A tin-on-hafnium substitution adjacent to a lanthanum-on-hafnium substitution in baddeleyite-type hafnium oxide was studied in HSE06 (remark: the host may rearrange around La_Hf–Sn_Hf(+1)), where its transition level above valence band (+2/+1) equals 0.22 eV, its transition level below conduction band (+2/+1) equals 5.47 eV, its transition level above valence band (+1/0) equals 0.31 eV and its transition level below conduction band (+1/0) equals 5.37 eV.
Within DD-RSH-CAM, a fluorine-on-selenium substitution in Ga₂GeSe in I4̄2d, no. 122 (remark: further charges may be stable) is found to have a transition level above valence band (+1/-1) of 0.59 eV and a transition level below conduction band (+1/-1) of 0.74 eV.